| Crystal | Space group | Method | Result |
|---|---|---|---|
| Fe14CoSi | Cmmm | DFT-r2SCAN | μ_0M_s 2.40 T; spin polarization at the Fermi level -42 % |
| BaMnV2O8 | No. 147 | r²SCAN+U | μ_0M_s 0.21 T |
| Ce2Co4GeP3 | No. 115 | DFT-r2SCAN | μ_0M_s 0.077 T; spin polarization at the Fermi level 9 % |
| FePd14Au | No. 38 | DFT-r2SCAN | μ_0M_s 0.40 T; spin polarization at the Fermi level -74 % |
| Ni15PdAl4 | P4/mmm | DFT-r2SCAN | μ_0M_s 0.32 T; spin polarization at the Fermi level -50 % |
| copper chromium selenophosphate | No. 5 | r²SCAN+rVV10 | μ_0M_s 0.16 T |
| VCo2Pt8 | C2/m | DFT-r2SCAN | μ_0M_s 0.31 T; spin polarization at the Fermi level -36 % |
| MgRh3B | No. 44 | DFT-r2SCAN | μ_0M_s 0.081 T; spin polarization at the Fermi level -4 % |
| Zr4Ir7Ga6 | No. 229 | DFT-r2SCAN | μ_0M_s 0.035 T; spin polarization at the Fermi level 9 % |
| Mn5ZnGa4 | P4/mmm | DFT-r2SCAN | μ_0M_s 0.28 T; spin polarization at the Fermi level -16 % |
| Co3Ni2Pt2 | No. 12 | DFT-r2SCAN | μ_0M_s 1.10 T; spin polarization at the Fermi level -68 % |
| Na3TiP3O9N | P1 | r²SCAN+U | μ_0M_s 0.054 T |
| Mn3Sn | Pm-3n | DFT-r2SCAN | μ_0M_s 0.66 T; spin polarization at the Fermi level -46 % |
| BaV2(P2O7)2 | P-1 | r²SCAN+U | μ_0M_s 0.16 T |
| Mn3FeRh2As3 | No. 38 | DFT-r2SCAN | μ_0M_s 0.81 T; spin polarization at the Fermi level -12 % |
| Y5Pt | No. 12 | DFT-r2SCAN | μ_0M_s 0.067 T; spin polarization at the Fermi level 25 % |